Calculated properties

MgIn2Se4 (magnesium indium selenide) (space group R-3m, no. 166); r2SCAN and r2SCAN+rVV10; electronic permittivity: 6.34; ionic permittivity: 3.99; refractive index: 2.52; birefringence: 0.044; reflectance below the gap: 0.186; electronic polarisability: 29.0 Å³ per formula unit
Tl4Nb2S11 (space group P-1), (001) surface, ending in S over Tl; r2SCAN+rVV10; outer atoms move out from slab middle (S): 0.04 Å
Ti3Fe2Co4GaGe2(11-20) slab (space group P3m1, no. 156); r2SCAN; surface energy: 2.11 J/m²
Ba2TeO5 (space group C2, no. 5); r2SCAN; strongest infrared line: 692 cm-1; strongest infrared line's intensity: 714 km/mol; total infrared intensity: 3839 km/mol; highest polar longitudinal frequency: 753 cm-1
ZrTiCo (space group P2_1/m, no. 11); r2SCAN; absorption of a small sphere in water (400 to 700 nm): 12 μm²/μm³; absorption of a small sphere in water (700 to 1350 nm): 4.6 μm²/μm³
MnTi(SO4)3 (space group R3c, no. 161); r2SCAN+U and HSE06; largest shear thickness coupling k2: 0.8 %; largest clamped film e31f: 0.21 C/m²; largest harvesting figure: 0.42 GPa
Hf2TaMoC4 (space group I4/mmm, no. 139); PBEsol; formation energy: -0.66 eV per atom
Sc2RhGa5 (space group I4/mmm); r2SCAN; mean Bader basin volume (Sc): 10.6 Å³; mean Bader basin volume (Rh): 20.8 Å³; mean Bader basin volume (Ga): 17.6 Å³